First-principles data

AM05 gives Cs₂AgFeCl₆ in No. 225 (remark: not the ground state; doubtful: it includes the strain energy of another functional's geometry) a ΔHf of -1.3 eV per atom. r²SCAN+U gives FeSn(BO₃)₂ in No. 2 (calculated at 300 K) a lattice thermal conductivity along the a axis of 16 W m-1 K-1, a lattice contribution to the b-axis thermal conductivity of 15 W m-1 K-1 and a κL,c of 11 W m-1 K-1. r2SCAN gives the (11-20) surface of Sr6ScGa(BO3)6 in R-3 (ending in SrO over Sr) a Sr surface-atom displacement along the outward normal, referenced to the slab center of -0.21 angstrom and an O surface-atom displacement along the outward normal, referenced to the slab center of 0.01 angstrom. r²SCAN+D3(BJ) predicts that ordered In₀.₂₅Al₀.₅Ga₀.₂₅As₀.₂₅Sb₀.₇₅ in No. 6 has a calculated band gap Eg of 0.5 eV. r2SCAN gives SrSn₂Bi₂ in No. 166 a ΔHf of -0.4 eV per atom. r²SCAN+rVV10 predicts that the (010) surface of Mg₂MnTe₃ in No. 9 (top layer MgMnTe₂, then MgMnTe₂, from the bulk band edges) has a surface ionization energy of 6.0 eV. PBEsol+DMFT gives ZrRuCo₄ in No. 216 (-1% (001) biaxial strain) a calculated band gap Eg of 0.0 eV. r2SCAN gives NbRuGe in No. 189 a CIE 1976 lightness of 82, a redness (a*) of -3, a CIELAB b* of 4 and a C* of 5. r²SCAN+rVV10 gives the orthorhombic Gd₃NbO₇(100)/orthorhombic Sc₂S₃(001) interface an ideal work of separation of 2.33 J m-2 and a closest atomic contact across the interface of 2.01 angstrom. HSE06 predicts that Sr2VO3 in P-3m1 (remark: not the ground state) has an average volume per atom of 14 Å³ per atom. r²SCAN+rVV10 predicts that La3SeS2 in P-3m1 has an ε2^inter(3 eV) of 2.1 and an ε2^inter(5 eV) of 5.0. r2SCAN predicts that Au5Zn2Al in Pbam has an Au 5d electron count per atom (filled states) of 9.7, an occupied Au 5d band centre relative to EF of -5.16 eV, a Zn 3d electron count per atom (filled states) of 10, an occupied Zn 3d band centre relative to EF of -7.91 eV, an Al 3p electron count per atom (filled states) of 2.8 and an occupied Al 3p band centre relative to EF of -4.67 eV. PBEsol gives Cd₃In₃P₃Se₂S in No. 8 (at p = 0.5 GPa) an average volume per atom of 26 Å³ per atom. r2SCAN gives CrRu₂Zn in No. 123 an absorption cross section per unit volume of a small sphere in water from 400 to 700 nm of 8.3 μm²/μm³ and an absorption cross section per unit volume of a small sphere in water from 700 to 1350 nm of 2.9 μm²/μm³. PET-OMAD-S (machine-learned potential) gives ordered Y₂S₂.₅Te₀.₅ in No. 12 a compression modulus of 42 GPa. r²SCAN + spin-orbit coupling predicts that BaYCuSe₃ in No. 63 (remark: The undoped crystal's own electrons and holes change the coefficient by 10 μV/K or more up to 10¹⁸ per cm³ at 900 K, and the second set's often at heavier doping and lower temperature too. Those values hang on the gap, and on giving electrons and holes the same relaxation time. r2SCAN usually makes a gap too narrow. HSE06 gives these bands a gap of 1.68 eV) has a ratio of electrical conductivity to relaxation time at 600 K without doping of 4.4e-05 ×10¹⁸ per Ω m s and a ratio of electrical conductivity to relaxation time at 900 K without doping of 0.0038 ×10¹⁸ per Ω m s.